Computed values

| formula | symmetry | functional | calculated band gap [eV] |
|---|---|---|---|
| Pb3TiO6 | Pm | HSE | 2.18 |